Computed values

Formula; Space group; System; Functional; Energy to give off solid Mg [eV per Mg atom]; Mass that the first step gives off as Mg [%]; Energy to give off solid Zn [eV per Zn atom]; Mass that the first step gives off as Zn [%]
Mg3ZnS4; Pmn21; species: Mg Zn; r2SCAN meta-GGA; 3.35; 27.4; 1.96; 24.5